Computed values

TaAs(001)/Mo<sub>5</sub>Si<sub>3</sub>(100) by r2SCAN+rVV10 -> d<sub>min</sub> (film–substrate) 2.55 Å, contact potential difference Φ(film) − Φ(substrate) 0.152 eV
Cu<sub>3</sub>TaSe<sub>4</sub>(100)/CaS(100) by r2SCAN+rVV10 -> d<sub>min</sub> (film–substrate) 2.18 Å
C2/m CuAl(001) on Fm-3m ThO2(111) by r2SCAN+rVV10 -> d<sub>min</sub> (film–substrate) 1.86 Å, interface dipole barrier 1.49 eV
Cu(111)/As<sub>2</sub>O<sub>5</sub>(101) by r2SCAN+rVV10 -> d<sub>min</sub> (film–substrate) 1.94 Å, interface dipole barrier -1.20 eV
Ru(0001)/K<sub>2</sub>O(111) by r2SCAN+rVV10 -> d<sub>min</sub> (film–substrate) 3.20 Å, interface dipole barrier 3.14 eV
R-3m SrSn2As2(0001) on F-43m GaP(110) by r2SCAN+rVV10 -> d<sub>min</sub> (film–substrate) 2.76 Å, interface dipole barrier -0.80 eV
Pm-3m TiIr3(111) on R-3m Sr3V2O8(0001) by r2SCAN+rVV10 -> d<sub>min</sub> (film–substrate) 2.01 Å, interface dipole barrier 3.73 eV
AuZn(110)/monoclinic Ga<sub>2</sub>O<sub>3</sub>(100) by r2SCAN+rVV10 -> d<sub>min</sub> (film–substrate) 2.20 Å, interface dipole barrier 0.54 eV
LiPd(10-11)/CaCO<sub>3</sub>(10-14) by r2SCAN+rVV10 -> d<sub>min</sub> (film–substrate) 1.88 Å, interface dipole barrier 0.38 eV
Bi<sub>2</sub>TeO<sub>6</sub>(010)/Si<sub>3</sub>Ge(110) [diamond structure (100)], coincidence cell 2 by r2SCAN+rVV10 -> d<sub>min</sub> (film–substrate) 1.63 Å, interface dipole barrier 1.37 eV
Hf<sub>3</sub>Si<sub>2</sub>(110)/AlSb(110) by r2SCAN+rVV10 -> d<sub>min</sub> (film–substrate) 2.73 Å, interface dipole barrier -0.205 eV
TiN(100)/RbHoS<sub>2</sub>(10-14) by r2SCAN+rVV10 -> d<sub>min</sub> (film–substrate) 2.47 Å, interface dipole barrier 0.31 eV
MoN(10-10)/AlGaAs<sub>2</sub>(001) [zincblende (100)] by r2SCAN+rVV10 -> d<sub>min</sub> (film–substrate) 1.90 Å
Co<sub>2</sub>AlSi<sub>2</sub>(01-11)/Cu<sub>2</sub>CdSiTe<sub>4</sub>(001) by r2SCAN+rVV10 -> d<sub>min</sub> (film–substrate) 2.25 Å, interface dipole barrier 0.56 eV
P6/mmm SrAg5(10-10) on Pnma GeS(100) by r2SCAN+rVV10 -> d<sub>min</sub> (film–substrate) 2.70 Å, interface dipole barrier -0.95 eV